{"formula": "GeSi₃", "sg": "P3m1, no. 156", "case": "+0.8% isotropic strain within the (0001) plane", "xc": "DFT (PBEsol)", "remark": "doubtful", "c-axis lattice thermal conductivity at 300 K [W/mK]": 39.30, "measured": "Si0.75Ge0.25 (alloy, amorphous): thermal conductivity = 0.76 W/(m K) (film, differential 3-omega)"}